| crystal | symmetry | functional | result |
|---|---|---|---|
| rhombohedral thallium arsenic selenide | R3m | LDA | volume of the conventional unit cell (hexagonal axes) 556.6 Å³; number of formula units Z 3 |
| triclinic RbCr8O16 | P-1 | PBE+U | cell volume 298.2 Å³; number of formula units Z 1; volume per atom 11.93 Å³ |
| tetragonal NiCo4 | I4/m | r²SCAN | unit cell volume 107.0 Å³; number of atoms in the cell 10 |
| ScPt5Sb | P4/mmm | GGA-PBEsol | cell volume (7 atoms) 119.0 Å³; volume per atom 17.00 Å³ |
| rhombohedral CoPdF6 | R-3 | r²SCAN | unit cell volume (hexagonal axes, 24 atoms) 289.0 Å³ |
| orthorhombic Li3Co2O6 | Fdd2 | r²SCAN+U | cell volume V (Z = 8) 761.2 Å³; volume per atom 8.650 Å³ |
| tetragonal MgCdSe2 | P-4m2 | PET-OMAD-S+D3(BJ) (machine-learned potential) | volume of the unit cell 210.1 Å³; number of atoms in the cell 8 |
| rock-salt titanium carbide | - | r²SCAN+rVV10 | unit cell volume 80.64 Å³; number of atoms in the cell 8 |
| LaTh4N5 | I4/m | optB86b-vdW | volume of the conventional unit cell (Z = 2) 346.4 Å³ |
| tetragonal CaRu2Sb2 | I4/mmm | r²SCAN | unit-cell volume 217.1 Å³; number of formula units Z 2 |
| orthorhombic Y6O | Pnma | r²SCAN | unit cell volume (28 atoms) 781.2 Å³; volume per atom 27.90 Å³ |
| orthorhombic Hf5Zr5Sb6 | Amm2 | r²SCAN | conventional cell volume (32 atoms) 708.2 Å³ |
| MgZn2-type BaMg2 | - | revTPSS | unit cell volume (12 atoms) 396.2 Å³ |
| BaSiO3 | P212121 | r²SCAN | unit-cell volume (Z = 4) 321.5 Å³ |
| Ti3InN | Pm-3m | LDA | cell volume V 69.62 Å³; number of formula units Z 1 |
| AlNbPt2 | P4/mmm | r²SCAN | unit cell volume (4 atoms) 60.90 Å³; volume per atom 15.22 Å³ |
| orthorhombic Ag2In2TeSe3 | Fmm2 | r²SCAN | unit cell volume 941.4 Å³; number of atoms in the cell 32; volume per atom 29.42 Å³ |
| monoclinic Y4Bi3O6F9 | Pc | r²SCAN | unit cell volume (Z = 2) 612.0 Å³ |
| InSnAs | F-43m | r²SCAN | volume of the conventional unit cell (12 atoms) 344.4 Å³; volume per atom 28.70 Å³ |
| SrPdPb3 | Fmm2 | HSE | unit cell volume (Z = 4) 584.4 Å³ |
| trigonal Nb2CuCS2 | P3m1 | TPSS | volume of the conventional unit cell 89.48 Å³; number of atoms in the cell 6; volume per atom 14.91 Å³ |
| hexagonal Co2Pt2TiGe | P-6m2 | MACE-MPA-0 (machine-learned potential) | cell volume 85.09 Å³; number of formula units Z 1 |
| hcp Mg | P63/mmc | PET-OMat-S (machine-learned potential) | cell volume V (2 atoms) 45.35 Å³ |
| rhombohedral InGa3N4 | R3m | GGA-PBEsol | unit cell volume (hexagonal axes) 296.6 Å³; number of atoms in the cell 24; volume per atom 12.36 Å³ |